First-principles data

Task: estimate the PBEsol on HSE06 bands with spin–orbit coupling result for free holes in tetragonal InCd2AgS4 (I-42m, No. 121).
Answer: drift mobility at 300 K (a) 33 cm²/(V s) and drift mobility at 300 K (c) 53 cm²/(V s)